Simulation summary

YSb2O4Cl (P4/mmm) by MACE-MPA-0 (machine-learned potential) → unit cell volume 126.2 Å³, number of atoms in the cell 8
Ta2MoCo9 (R3m) by EAM (force field) → unit-cell volume (hexagonal axes) 439.3 Å³, number of atoms in the cell 36
La2NiPN (P21/m) by r²SCAN → conventional cell volume 195.2 Å³, number of atoms in the cell 10
BaSrHf2O6 (I-42m) by SevenNet-0 (machine-learned potential) → unit cell volume 288.1 Å³, number of formula units Z 2
NiCuGaAl (F-43m) by optB88-vdW → unit cell volume (16 atoms) 203.9 Å³
LaCu4Fe3O12 (Im-3) by r2SCAN+U → volume of the unit cell (Z = 2) 393.6 Å³, volume per atom 9.840 Å³
BaTiS3 (Pm-3m) by MACE-MPA-0 (machine-learned potential) → unit cell volume (5 atoms) 112.1 Å³
PbCdSe2 (R3m) by rev-vdW-DF2 → conventional cell volume (hexagonal axes) 826.9 Å³, number of atoms in the cell 24, volume per atom 34.45 Å³